Ba$_{2}$O$_{6}$PaV (Fm$\bar{3}$m) by r2SCAN => net magnetization 0.00 μ_B/atom
MgInAlS4 (I-4) by r2SCAN => m$_{e}$* in the ab plane 0.31 m_0, effective electron mass in the c direction 0.40 m_0
hafnium orthosilicate (I4$_{1}$/amd), Al substituting for Si paired with P substituting for Si by HSE06 (remark: Al_Si–P_Si(-4) has rearranged away from the named sites; some electrons of Al_Si–P_Si(-4) may be the host's own; some electrons of P_Si(-3) may be the host's own) => binding energy E$_{b}$ (positive if bound) for Al$_\text{Si}^{-1}$ + P$_\text{Si}^{-3}$ ⇌ (Al$_\text{Si}$-P$_\text{Si}$)$^{-4}$ -0.70 eV
Fe$_{4}$Zn (I4/m) by r2SCAN => heat of formation 0.02 eV/atom
BrCl$_{4}$RbV (C2/m) by r2SCAN+U+rVV10 => net magnetization 0.14 μ_B/atom
FeO$_{6}$PdSb (P$\bar{3}$1c) by r2SCAN+U => largest sphere-integrated spin magnetisation 4.05 μB, average spin splitting within 1 eV below the valence band maximum 0.022 eV, average spin splitting in the lowest 1 eV of unoccupied states 0.028 eV, E(best non-AM order) − E(best AM order) 4.7 meV per magnetic atom
Ga$_{3}$Ti (Pm$\bar{3}$m) by r2SCAN => wavelength of the reflectance dip 420 nm, dip reflectance 46 %
Mn4STe3 (R3m), on the lattice of Zn4STe3 by PBEsol => DOS within ~0.2 eV of E$_{F}$ 0.743 states/eV per atom, spin polarisation near the Fermi level -31.38 %, largest local magnetic moment (spin contribution) 4.166 μB
AuCu$_{3}$Pd (C2/c) by EAM (force field) => lowest Γ-point phonon frequency excluding acoustic modes (imaginary reported as negative) 48.71 cm-1
gurimite (barium orthovanadate) by BLYP => heat of formation -3.04 eV/atom
C$_{12}$H$_{8}$CoCuN$_{8}$O$_{4}$ (C2/c) by r2SCAN+rVV10 => theoretical minimum direct band gap 1.00 eV
CrVO4-type iron(III) phosphate, oxygen 1s core state by HSE06 => core-level-to-VBM binding energy difference 527.59 eV
LaSSe (P2$_{1}$/c) by r2SCAN => bulk modulus B 70 GPa
AlGaN$_{2}$ (Pna2$_{1}$), (100) surface plane, 8.2 Å film by EV93 => theoretical energy band gap 2.27 eV
CuO$_{6}$Si$_{2}$Zn (C2/c) by r2SCAN+U => principal EFG component V$_{zz}$ at the Cu site 21.6 ×10²¹ V/m², Cu quadrupolar asymmetry parameter η$_{Q}$ 0.03, modulus of the copper nuclear quadrupole coupling e²Qq/h 115 MHz, highest ν$_{NQR}$(Cu) 57.4 MHz, principal EFG component V$_{zz}$ at the Zn site -10.6 ×10²¹ V/m², Zn quadrupolar asymmetry parameter η$_{Q}$ 0.32
antifluorite magnesium methanide, (111) surface plane, 12.5 Å film by SCAN => surface electron affinity (EA) 2.10 eV
amorphous Ga$_{0.7}$Al$_{0.3}$O$_{1.5}$ on germanium by r2SCAN with hybrid band edges (remark: a learned potential made the glass; this method failed its lab check) => electron barrier height 0.744 eV, hole barrier height 4.016 eV
NbSiTa (Fmmm) by HISS+SOC => lowest Γ-point phonon frequency excluding acoustic modes (imaginary reported as negative) 127.4 cm-1
a-Ba–Hf–Zr–O (15.4 at.% Ba, 11.5 at.% Hf, 11.5 at.% Zr and 61.5 at.% O) by r2SCAN+rVV10 (remark: a learned potential made the glass) => vibrational specific heat (harmonic, T = 100 K) 0.159 J/(g K), vibrational specific heat (harmonic, T = 150 K) 0.221 J/(g K), vibrational specific heat (harmonic, T = 200 K) 0.267 J/(g K), vibrational specific heat (harmonic, T = 250 K) 0.300 J/(g K), vibrational specific heat (harmonic, T = 300 K) 0.323 J/(g K), vibrational specific heat (harmonic, T = 400 K) 0.352 J/(g K)
RuSiTi (Pnma), n-type carriers by r2SCAN+SOC (remark: The undoped crystal's own electrons and holes change the coefficient by 10 μV/K or more up to 10²¹ per cm³ at 300 K, up to 10²¹ at 600 K and up to 10²¹ at 900 K, and the second set's often at heavier doping and lower temperature too. Those values hang on the overlap, and on giving electrons and holes the same relaxation time. HSE06 gives these bands no gap) => thermopower at 300 K for a doping level of 1e+18 cm⁻³ -24 uV/K, thermopower at 300 K for a doping level of 1e+19 cm⁻³ -25 uV/K, thermopower at 300 K for a doping level of 1e+20 cm⁻³ -26 uV/K, thermopower at 300 K for a doping level of 1e+21 cm⁻³ -36 uV/K
AgAuBiSe$_{3}$ (P2$_{1}$/m) by r2SCAN+rVV10 => occupied Au 5d band center relative to the Fermi level -4.19 eV, occupation n_4p per Se atom 4.6, occupied Se 4p band center relative to the Fermi level -2.77 eV
beta-cupric pyrophosphate by r2SCAN => theoretical minimum direct band gap 1.63 eV
NiPS4 (C2/m) by r2SCAN+rVV10 => elastic modulus c$_{46}$ -23.9 GPa
Fe$_{5}$GaGe$_{2}$ (I4/mmm) by r2SCAN => elastic modulus c$_{11}$ 263 GPa, elastic modulus c$_{12}$ 48.7 GPa, elastic modulus c$_{13}$ 97.5 GPa, elastic modulus c$_{33}$ 196 GPa, elastic modulus c$_{44}$ 68.5 GPa, elastic modulus c$_{66}$ 28.2 GPa